Simulation summary

r2SCAN+D4 run on 2H-silver aluminium oxide finished: ΔE relative to R3̄m = 0.27 meV atom⁻¹